compound & space group & system & functional & remark & result \\
\hline
Rb$_{2}$Pd$_{3}$Se$_{4}$ & Fmmm & - & r²SCAN+rVV10 shifted to the HSE06 gap & - & static refractive index n(0) 2.74; ion-clamped dielectric constant 7.52; real refractive index (589 nm) 3.44; Δn (long-wavelength limit) 0.172; double refraction for 589 nm light 0.817; E$_{onset}$ (direct absorption, α = 1/μm) 1.82 eV \\
WC-type MoC & - & $\mathrm{Co_{Mo}}$ center, 1 out of 18 & r²SCAN+rVV10 & - & substitution energy 2.79 eV \\
LaY$_{5}$Ag$_{4}$ & P4/mmm & - & DFT-r2SCAN & - & number of electrons in occupied 4d states per Ag atom 9.7; DOS-weighted average of E − E$_{F}$ over occupied Ag 4d states -5.23 eV \\
CaNiIrSi$_{2}$ & I-4m2 & - & DFT-r2SCAN & - & Ni quadrupolar coupling constant C$_{Q}$ (absolute value) 10.6 MHz; frequency of the uppermost Ni NQR line 5.30 MHz; zz component of the Si electric-field-gradient tensor in its principal axis system -1.83 ×10²¹ V/m² \\
allochalcoselite (PbCu$_{6}$O$_{2}$(SeO$_{3}$)$_{2}$Cl$_{5}$) & - & - & r²SCAN+rVV10 & - & CBM effective mass 5.70 mₑ \\
AuSnAs & C2 & (100) surface, 6.7 Å thick film & HISS & doubtful: it includes the strain energy of another functional's geometry & specific surface energy 0.45 J/m^2 \\
ScAl$_{3}$Ga$_{2}$N$_{6}$ & P3m1 & - & MACE-MPA-0+D3(BJ) (machine-learned potential) & - & lowest optical phonon frequency at Γ (imaginary shown as negative) 65.25 1/cm \\
K$_{7}$SrLu$_{2}$B$_{15}$O$_{30}$ & R32 & - & DFT-r2SCAN & - & average Bader charge of K 0.88 e; average Bader charge of Sr 1.68 e; average Bader charge of Lu 2.30 e; average Bader charge of B 2.41 e; average Bader charge of O -1.62 e \\